Simulation summary

crystal	space group	functional	result
Al3BC	P63/mmc	r2SCAN	distance to the convex hull 8 meV/atom; cohesive energy of the solid 5.11 eV per atom; D<sub>calc</sub> 2.85 g/cm³
Np2Rh2Sn	P4/mbm	PET-OMat-S (machine-learned potential)	G<sub>VRH</sub> 32.16 GPa; E<sub>VRH</sub> 88.29 GPa; c<sub>11</sub> 158.8 GPa; c<sub>12</sub> 102.0 GPa; c<sub>13</sub> 95.76 GPa; c<sub>33</sub> 137.9 GPa
hexagonal SmCdGa	P-62m, hexagonal	HSE06	intrinsic a-axis conductivity per unit relaxation time (σ<sub>a</sub>/τ) at T = 300 K 31 ×10¹⁸ per Ω m s; intrinsic a-axis conductivity per unit relaxation time (σ<sub>a</sub>/τ) at T = 600 K 31 ×10¹⁸ per Ω m s; intrinsic a-axis conductivity per unit relaxation time (σ<sub>a</sub>/τ) at T = 900 K 33 ×10¹⁸ per Ω m s; conductivity-to-relaxation-time ratio (undoped, c direction, 300 K) 120 ×10¹⁸ per Ω m s; conductivity-to-relaxation-time ratio (undoped, c direction, 600 K) 120 ×10¹⁸ per Ω m s; conductivity-to-relaxation-time ratio (undoped, c direction, 900 K) 120 ×10¹⁸ per Ω m s
I-42m Cu2HgSiTe4(110) on P3221 SiO2(10-11), fit 2	-	r2SCAN+rVV10	shortest interatomic distance across the interface 1.67 Å